Within DFT (r2SCAN), LaMgSn2 (space group I-42m) is found to have a mean La Bader volume of 24.6 Å³, a mean Mg Bader volume of 9.1 Å³ and a mean Sn Bader volume of 38.1 Å³.

Within DFT (r2SCAN), monoclinic YAgGa (space group C2/m, no. 12) is found to have a mean Y Bader volume of 16.5 Å³, a mean Ag Bader volume of 24.5 Å³ and a mean Ga Bader volume of 22.0 Å³.

orthorhombic AgAu5 (space group Amm2, no. 38) was studied in DFT (r2SCAN), where its mean Ag Bader volume equals 15.5 Å³ and its mean Au Bader volume equals 17.9 Å³.

Within r2SCAN+rVV10, UHCl2 (space group P63/mmc) is found to have a mean U Bader volume of 19.9 Å³, a mean H Bader volume of 7.1 Å³ and a mean Cl Bader volume of 29.2 Å³.